With r²SCAN+rVV10, we obtain for GeOF2 (Pnna) a vibrational entropy (50 K) of 14.0 J/(mol K), a vibrational entropy (100 K) of 34.8 J/(mol K), a vibrational entropy (200 K) of 70.4 J/(mol K), a vibrational entropy (298 K) of 98.0 J/(mol K), a vibrational entropy (600 K) of 156.4 J/(mol K) and a vibrational entropy (1000 K) of 204.4 J/(mol K).
With r²SCAN+U, we obtain for calcite-type VBO3 a vibrational entropy (50 K) of 1.0 J/(mol K), a vibrational entropy (100 K) of 8.0 J/(mol K), a vibrational entropy (200 K) of 33.0 J/(mol K), a vibrational entropy (298 K) of 59.0 J/(mol K), a vibrational entropy (600 K) of 123.0 J/(mol K) and a vibrational entropy (1000 K) of 179.5 J/(mol K).
With r²SCAN+U, we obtain for orthorhombic Ni3(AsO4)2 a vibrational entropy (50 K) of 8 J/(mol K), a vibrational entropy (100 K) of 43 J/(mol K), a vibrational entropy (200 K) of 135 J/(mol K), a vibrational entropy (298 K) of 220 J/(mol K), a vibrational entropy (600 K) of 408 J/(mol K) and a vibrational entropy (1000 K) of 564 J/(mol K).
Calculations on NiTi2S4 (C2/m) with DFT-r2SCAN yield a vibrational entropy (50 K) of 9.1 J/(mol K), a vibrational entropy (100 K) of 44.1 J/(mol K), a vibrational entropy (200 K) of 120.4 J/(mol K), a vibrational entropy (298 K) of 179.2 J/(mol K), a vibrational entropy (600 K) of 293.3 J/(mol K) and a vibrational entropy (1000 K) of 380.8 J/(mol K).